Simulation summary

crystal, space group, functional, result
BaIr2B2, I4/mmm, r2SCAN, majority-minus-minority spin polarisation of the current 0.0 %; smallest principal value of the plasma frequency tensor 2.60 eV; intraband plasma frequency maximised over crystal directions 3.51 eV; ρλ product 27.5 10⁻¹⁶ Ω m²; best-axis resistivity scaling figure of merit ρ0 × λ 23.4 10⁻¹⁶ Ω m²; resistivity times electron mean free path along the axis where the product is largest 41.9 10⁻¹⁶ Ω m²
TaTeW, No. 129, r2SCAN+rVV10, majority-minus-minority spin polarisation of the current 0.0 %; rms group velocity of electrons at the Fermi energy 5.08 10⁵ m/s; smallest principal value of the plasma frequency tensor 1.38 eV; ρλ product 18.1 10⁻¹⁶ Ω m²; best-axis resistivity scaling figure of merit ρ0 × λ 12.8 10⁻¹⁶ Ω m²; resistivity times electron mean free path along the axis where the product is largest 103.6 10⁻¹⁶ Ω m²
AsLiRu, No. 129, r2SCAN+rVV10, majority-minus-minority spin polarisation of the current 0.0 %
Ag₅AsNa, No. 129, r2SCAN+rVV10, majority-minus-minority spin polarisation of the current 0.0 %; rms group velocity of electrons at the Fermi energy 6.90 10⁵ m/s; smallest principal value of the plasma frequency tensor 2.44 eV; ρλ product 17.3 10⁻¹⁶ Ω m²; best-axis resistivity scaling figure of merit ρ0 × λ 12.8 10⁻¹⁶ Ω m²; resistivity times electron mean free path along the axis where the product is largest 56.0 10⁻¹⁶ Ω m²
KNiAs, P4/nmm, r2SCAN+rVV10, majority-minus-minority spin polarisation of the current 0.0 %; rms group velocity of electrons at the Fermi energy 4.10 10⁵ m/s; smallest principal value of the plasma frequency tensor 1.63 eV; ρλ product 13.6 10⁻¹⁶ Ω m²; best-axis resistivity scaling figure of merit ρ0 × λ 10.0 10⁻¹⁶ Ω m²; resistivity times electron mean free path along the axis where the product is largest 49.4 10⁻¹⁶ Ω m²
Sr2Ca3Ga5Si5, P-6m2, r2SCAN+rVV10, majority-minus-minority spin polarisation of the current 0.0 %; rms group velocity of electrons at the Fermi energy 5.08 10⁵ m/s; smallest principal value of the plasma frequency tensor 2.37 eV; ρλ product 21.9 10⁻¹⁶ Ω m²; best-axis resistivity scaling figure of merit ρ0 × λ 17.8 10⁻¹⁶ Ω m²; resistivity times electron mean free path along the axis where the product is largest 40.5 10⁻¹⁶ Ω m²
BrGe₂La₂, No. 141, r2SCAN+rVV10, majority-minus-minority spin polarisation of the current 0.0 %; rms group velocity of electrons at the Fermi energy 4.62 10⁵ m/s; smallest principal value of the plasma frequency tensor 0.27 eV; ρλ product 39.5 10⁻¹⁶ Ω m²; best-axis resistivity scaling figure of merit ρ0 × λ 26.5 10⁻¹⁶ Ω m²; intraband plasma frequency maximised over crystal directions 3.00 eV
Li₂PdPt, No. 62, r2SCAN+rVV10, majority-minus-minority spin polarisation of the current 0.0 %; rms group velocity of electrons at the Fermi energy 8.59 10⁵ m/s; smallest principal value of the plasma frequency tensor 3.08 eV; ρλ product 10.3 10⁻¹⁶ Ω m²; best-axis resistivity scaling figure of merit ρ0 × λ 6.7 10⁻¹⁶ Ω m²; resistivity times electron mean free path along the axis where the product is largest 39.6 10⁻¹⁶ Ω m²
Ba₂BiSb₂, No. 71, r2SCAN+rVV10, majority-minus-minority spin polarisation of the current 0.0 %
FeIr₄, No. 139, r2SCAN, majority-minus-minority spin polarisation of the current 0.0 %; smallest principal value of the plasma frequency tensor 3.67 eV; intraband plasma frequency maximised over crystal directions 6.22 eV; ρλ product 8.3 10⁻¹⁶ Ω m²; best-axis resistivity scaling figure of merit ρ0 × λ 6.7 10⁻¹⁶ Ω m²; resistivity times electron mean free path along the axis where the product is largest 15.3 10⁻¹⁶ Ω m²
Ni3P, R3, PBEsol, majority-minus-minority spin polarisation of the current 0.0 %
BaPPt, No. 194, r2SCAN, majority-minus-minority spin polarisation of the current 0.0 %; smallest principal value of the plasma frequency tensor 1.24 eV; intraband plasma frequency maximised over crystal directions 5.62 eV; ρλ product 15.5 10⁻¹⁶ Ω m²; best-axis resistivity scaling figure of merit ρ0 × λ 10.9 10⁻¹⁶ Ω m²; resistivity times electron mean free path along the axis where the product is largest 108.2 10⁻¹⁶ Ω m²
NdPtSb, P63mc, r2SCAN+rVV10, majority-minus-minority spin polarisation of the current 0.0 %; rms group velocity of electrons at the Fermi energy 3.91 10⁵ m/s; smallest principal value of the plasma frequency tensor 1.47 eV; ρλ product 55.3 10⁻¹⁶ Ω m²; best-axis resistivity scaling figure of merit ρ0 × λ 47.0 10⁻¹⁶ Ω m²; resistivity times electron mean free path along the axis where the product is largest 84.9 10⁻¹⁶ Ω m²
BSe₂Ta₂, No. 166, r2SCAN+rVV10, majority-minus-minority spin polarisation of the current 0.0 %; rms group velocity of electrons at the Fermi energy 6.11 10⁵ m/s; smallest principal value of the plasma frequency tensor 1.63 eV; ρλ product 19.4 10⁻¹⁶ Ω m²; best-axis resistivity scaling figure of merit ρ0 × λ 13.7 10⁻¹⁶ Ω m²; resistivity times electron mean free path along the axis where the product is largest 108.4 10⁻¹⁶ Ω m²
AcAu₃Ba₂Si₃, No. 194, r2SCAN+rVV10, majority-minus-minority spin polarisation of the current 0.0 %; rms group velocity of electrons at the Fermi energy 5.28 10⁵ m/s; smallest principal value of the plasma frequency tensor 0.59 eV; ρλ product 21.8 10⁻¹⁶ Ω m²; best-axis resistivity scaling figure of merit ρ0 × λ 14.8 10⁻¹⁶ Ω m²; resistivity times electron mean free path along the axis where the product is largest 421.5 10⁻¹⁶ Ω m²
B₂IrPrRh₂, No. 65, r2SCAN+rVV10, majority-minus-minority spin polarisation of the current 0.0 %; rms group velocity of electrons at the Fermi energy 4.92 10⁵ m/s; smallest principal value of the plasma frequency tensor 3.26 eV; ρλ product 11.9 10⁻¹⁶ Ω m²; best-axis resistivity scaling figure of merit ρ0 × λ 6.0 10⁻¹⁶ Ω m²; resistivity times electron mean free path along the axis where the product is largest 23.8 10⁻¹⁶ Ω m²
Hf5H3, R-3m, PBEsol, "majority-minus-minority spin polarisation of the current 0.0 %; ωp,mid/ωp,min 3.3"
Ga₂RhY, No. 63, r2SCAN+rVV10, majority-minus-minority spin polarisation of the current 0.0 %; rms group velocity of electrons at the Fermi energy 4.91 10⁵ m/s; smallest principal value of the plasma frequency tensor 4.40 eV; ρλ product 11.9 10⁻¹⁶ Ω m²; best-axis resistivity scaling figure of merit ρ0 × λ 10.4 10⁻¹⁶ Ω m²; resistivity times electron mean free path along the axis where the product is largest 13.2 10⁻¹⁶ Ω m²
In₂N₂ScZr₃, No. 156, r2SCAN, majority-minus-minority spin polarisation of the current 0.0 %; smallest principal value of the plasma frequency tensor 1.68 eV; intraband plasma frequency maximised over crystal directions 3.24 eV; ρλ product 25.8 10⁻¹⁶ Ω m²; best-axis resistivity scaling figure of merit ρ0 × λ 20.4 10⁻¹⁶ Ω m²; resistivity times electron mean free path along the axis where the product is largest 53.8 10⁻¹⁶ Ω m²
AgGeLi₂, No. 166, r2SCAN+rVV10, majority-minus-minority spin polarisation of the current 0.0 %; rms group velocity of electrons at the Fermi energy 9.25 10⁵ m/s; smallest principal value of the plasma frequency tensor 2.49 eV; ρλ product 22.5 10⁻¹⁶ Ω m²; best-axis resistivity scaling figure of merit ρ0 × λ 17.0 10⁻¹⁶ Ω m²; resistivity times electron mean free path along the axis where the product is largest 65.6 10⁻¹⁶ Ω m²
Hf₂Se₂Ta₃, No. 139, r2SCAN, majority-minus-minority spin polarisation of the current 0.0 %; smallest principal value of the plasma frequency tensor 1.90 eV; intraband plasma frequency maximised over crystal directions 4.54 eV; ρλ product 14.8 10⁻¹⁶ Ω m²; best-axis resistivity scaling figure of merit ρ0 × λ 11.1 10⁻¹⁶ Ω m²; resistivity times electron mean free path along the axis where the product is largest 45.6 10⁻¹⁶ Ω m²
IrLi₂Pt, No. 187, r2SCAN, majority-minus-minority spin polarisation of the current 0.0 %
GeLuNiSi₂, No. 65, r2SCAN, majority-minus-minority spin polarisation of the current 0.0 %; smallest principal value of the plasma frequency tensor 2.87 eV; intraband plasma frequency maximised over crystal directions 5.07 eV; ρλ product 20.4 10⁻¹⁶ Ω m²; best-axis resistivity scaling figure of merit ρ0 × λ 15.4 10⁻¹⁶ Ω m²; resistivity times electron mean free path along the axis where the product is largest 43.2 10⁻¹⁶ Ω m²
Be₂Ni₂Pd, No. 139, r2SCAN, majority-minus-minority spin polarisation of the current 0.0 %; smallest principal value of the plasma frequency tensor 5.15 eV; intraband plasma frequency maximised over crystal directions 5.97 eV; ρλ product 8.4 10⁻¹⁶ Ω m²; best-axis resistivity scaling figure of merit ρ0 × λ 8.0 10⁻¹⁶ Ω m²; resistivity times electron mean free path along the axis where the product is largest 9.3 10⁻¹⁶ Ω m²
FeNbP, No. 62, r2SCAN, majority-minus-minority spin polarisation of the current 0.0 %; smallest principal value of the plasma frequency tensor 1.57 eV; intraband plasma frequency maximised over crystal directions 2.03 eV; ρλ product 38.1 10⁻¹⁶ Ω m²; best-axis resistivity scaling figure of merit ρ0 × λ 31.1 10⁻¹⁶ Ω m²; resistivity times electron mean free path along the axis where the product is largest 48.7 10⁻¹⁶ Ω m²
CNb₂Sn MAX phase, No. 194, r2SCAN, majority-minus-minority spin polarisation of the current 0.0 %; smallest principal value of the plasma frequency tensor 3.82 eV; intraband plasma frequency maximised over crystal directions 6.06 eV; ρλ product 11.8 10⁻¹⁶ Ω m²; best-axis resistivity scaling figure of merit ρ0 × λ 9.7 10⁻¹⁶ Ω m²; resistivity times electron mean free path along the axis where the product is largest 20.8 10⁻¹⁶ Ω m²
NTi, -, r2SCAN, majority-minus-minority spin polarisation of the current 0.0 %; smallest principal value of the plasma frequency tensor 7.86 eV; intraband plasma frequency maximised over crystal directions 7.86 eV; ρλ product 6.0 10⁻¹⁶ Ω m²; best-axis resistivity scaling figure of merit ρ0 × λ 6.0 10⁻¹⁶ Ω m²; resistivity times electron mean free path along the axis where the product is largest 6.0 10⁻¹⁶ Ω m²
ZrNbCAs, P-3m1, r2SCAN, majority-minus-minority spin polarisation of the current 0.0 %
Sc2Ir, Pnma, r2SCAN, majority-minus-minority spin polarisation of the current 0.0 %; smallest principal value of the plasma frequency tensor 2.16 eV; intraband plasma frequency maximised over crystal directions 2.55 eV; ρλ product 17.7 10⁻¹⁶ Ω m²; best-axis resistivity scaling figure of merit ρ0 × λ 15.6 10⁻¹⁶ Ω m²; resistivity times electron mean free path along the axis where the product is largest 19.9 10⁻¹⁶ Ω m²
As₅Nd₄Te₃, No. 6, r2SCAN+rVV10, majority-minus-minority spin polarisation of the current 0.0 %; rms group velocity of electrons at the Fermi energy 3.85 10⁵ m/s; smallest principal value of the plasma frequency tensor 1.34 eV; ρλ product 56.2 10⁻¹⁶ Ω m²; best-axis resistivity scaling figure of merit ρ0 × λ 36.6 10⁻¹⁶ Ω m²; resistivity times electron mean free path along the axis where the product is largest 94.8 10⁻¹⁶ Ω m²
TlTa2Te4, R-3m, r2SCAN+rVV10, majority-minus-minority spin polarisation of the current 0.0 %; rms group velocity of electrons at the Fermi energy 3.55 10⁵ m/s; smallest principal value of the plasma frequency tensor 1.19 eV; ρλ product 28.8 10⁻¹⁶ Ω m²; best-axis resistivity scaling figure of merit ρ0 × λ 20.7 10⁻¹⁶ Ω m²; resistivity times electron mean free path along the axis where the product is largest 130.8 10⁻¹⁶ Ω m²
CaCu₃MgZn, No. 187, r2SCAN, majority-minus-minority spin polarisation of the current 0.0 %; smallest principal value of the plasma frequency tensor 5.58 eV; intraband plasma frequency maximised over crystal directions 7.83 eV; ρλ product 10.8 10⁻¹⁶ Ω m²; best-axis resistivity scaling figure of merit ρ0 × λ 7.4 10⁻¹⁶ Ω m²; resistivity times electron mean free path along the axis where the product is largest 14.0 10⁻¹⁶ Ω m²